Computed values

At the r²SCAN level, Tl8Bi (I4/mmm) shows a minimum Tl–Bi interatomic distance of 3.41 angstrom and a minimum Tl–Tl interatomic distance of 3.43 angstrom.
At the r²SCAN level, Sc$_{4}$HfCu$_{5}$ (P4/mmm, #123) shows a minimum Hf–Cu interatomic distance of 2.77 angstrom and a minimum Sc–Cu interatomic distance of 2.79 angstrom.
According to r²SCAN, EuZr(BO$_{3}$)$_{2}$ (R$\bar{3}$, #148) has a minimum B–O interatomic distance of 1.37 angstrom, a minimum Zr–O interatomic distance of 2.10 angstrom and a minimum Eu–O interatomic distance of 2.56 angstrom.
At the r²SCAN+rVV10 level, CaZn$_{2}$Br$_{6}$·6H$_{2}$O (C2/m, #12) shows a minimum O–H interatomic distance of 0.97 angstrom, a minimum Ca–O interatomic distance of 2.34 angstrom, a minimum H–Br interatomic distance of 2.35 angstrom and a minimum Zn–Br interatomic distance of 2.36 angstrom.
According to r²SCAN, CaPd$_{2}$Sn (P6$_{3}$/mmc, #194) has a minimum Pd–Sn interatomic distance of 2.72 angstrom and a minimum Ca–Pd interatomic distance of 2.96 angstrom.
At the r²SCAN level, Pd$_{12}$Pt$_{5}$Ag (C2/m, #12) shows a minimum Pd–Pd interatomic distance of 2.74 angstrom, a minimum Pd–Pt interatomic distance of 2.75 angstrom, a minimum Pt–Pt interatomic distance of 2.75 angstrom and a minimum Pd–Ag interatomic distance of 2.78 angstrom.
According to r²SCAN, Nb$_{2}$MnRh$_{3}$ (Cmmm, #65) has a minimum Nb–Rh interatomic distance of 2.69 angstrom and a minimum Mn–Rh interatomic distance of 2.72 angstrom.
According to r²SCAN, Y$_{6}$C$_{3}$Te$_{2}$ (C2/m, #12) has a minimum Y–C interatomic distance of 2.49 angstrom and a minimum Y–Te interatomic distance of 3.11 angstrom.
According to r²SCAN+U, K4BiPu3O12 (P-1) has a minimum Pu–O interatomic distance of 1.97 angstrom, a minimum Bi–O interatomic distance of 2.28 angstrom and a minimum K–O interatomic distance of 2.92 angstrom.
According to r²SCAN+rVV10, Sn6SbAs2Te3 (C2/m) has a minimum Sn–As interatomic distance of 2.89 angstrom, a minimum Sn–Sb interatomic distance of 3.02 angstrom and a minimum Sn–Te interatomic distance of 3.06 angstrom.
According to r²SCAN+rVV10, TlS3Cl (P-1) has a minimum S–S interatomic distance of 2.06 angstrom and a minimum Tl–Cl interatomic distance of 2.91 angstrom.
According to r²SCAN, Pd3Ag4 (C2/m) has a minimum Ag–Ag interatomic distance of 2.68 angstrom, a minimum Pd–Ag interatomic distance of 2.70 angstrom and a minimum Pd–Pd interatomic distance of 2.71 angstrom.
According to r²SCAN, YCoP (I41md) has a minimum Co–P interatomic distance of 2.23 angstrom and a minimum Y–Co interatomic distance of 2.90 angstrom.
According to r²SCAN+rVV10, La4Bi4O3S8F (I-42m) has a minimum La–O interatomic distance of 2.35 angstrom, a minimum La–F interatomic distance of 2.49 angstrom and a minimum Bi–S interatomic distance of 2.55 angstrom.
According to r²SCAN, FeCoP$_{2}$ (Pmc2$_{1}$, #26) has a minimum Fe–P interatomic distance of 2.18 angstrom and a minimum Co–P interatomic distance of 2.20 angstrom.
According to r²SCAN, Sc$_{2}$ZnAl$_{2}$ (C2/m, #12) has a minimum Zn–Al interatomic distance of 2.49 angstrom and a minimum Sc–Al interatomic distance of 2.89 angstrom.